Simulation summary

## La₂RhAu (Amm2, orthorhombic)
r²SCAN results
electrons per atom (filled shells, La 5d): 2.2
band centre from the Fermi level (filled shells, La 5d): -2.26 eV
electrons per atom (filled shells, La 4f): 0.2
band centre from the Fermi level (filled shells, La 4f): -2.16 eV
electrons per atom (filled shells, Rh 4d): 8.4
band centre from the Fermi level (filled shells, Rh 4d): -2.35 eV

## Pt₂Al₃ (P6₃/mmc, hexagonal)
r²SCAN-L results
density of states within about 0.2 eV of the Fermi level: 0.415 states/eV per atom

## HfAgB (Cmcm)
r²SCAN results
nearest neighbours (B–B): 1.81 Å
nearest neighbours (Hf–B): 2.47 Å
nearest neighbours (Ag–B): 2.58 Å

## Ca2YTe3 (Immm)
r²SCAN+rVV10 results
permittivity at 633 nm (ε1): 4.1
permittivity at 633 nm (ε2): 0.83

## Zn₂Ga₄Al₅ (P-1, triclinic)
r²SCAN results
elastic constant (C44): 23.7 GPa
elastic constant (C55): 15.9 GPa
elastic constant (C66): 31.8 GPa
elastic constant (C14): 4.2 GPa
elastic constant (C15): -0.6 GPa
elastic constant (C16): 0.2 GPa

## TaMoC2 (P-6m2), +6.75% shear strain between [0001] and [11-20]
HSE06 results
calculated band gap: 0.00 eV

## Ca₂SnS₄ (Pbam, orthorhombic)
r²SCAN results
electrons per atom (filled shells, Sn 5s): 1.2
band centre from the valence band top (filled shells, Sn 5s): -7.43 eV
electrons per atom (filled shells, Sn 5p): 2.0
electrons per atom (filled shells, S 3p): 5.0
band centre from the valence band top (filled shells, S 3p): -1.65 eV

## MgAg₃In₃ (Ia-3d, cubic)
r²SCAN results
calculated band gap: 0.00 eV

## Sr₂HoMoO₆ (P2₁/c, monoclinic)
r²SCAN+U results
other spins edge below the valence band top: 1.82 eV
other spins edge above the conduction band bottom: 0.51 eV

## Y₂GeSb (Cmcm, orthorhombic)
r²SCAN+rVV10 results
field gradient Vzz (Ge): -11.2 ×10²¹ V/m²
field gradient's asymmetry (Ge): 0.16
quadrupole coupling size (Ge): 53.3 MHz
highest NQR line (Ge): 8.87 MHz
field gradient Vzz (Sb): 1.16 ×10²¹ V/m²
field gradient's asymmetry (Sb): 0.27

## C₆H₄Ag₂N₈ (Pna2₁, orthorhombic)
r²SCAN+rVV10 results
electrons per atom (filled shells, H 1s): 0.7
band centre from the valence band top (filled shells, H 1s): -6.78 eV

## CeMnNi₄ (F-43m, cubic)
r²SCAN results
absorption of a small sphere in water (400 to 700 nm): 13 μm²/μm³
absorption of a small sphere in water (700 to 1350 nm): 3.3 μm²/μm³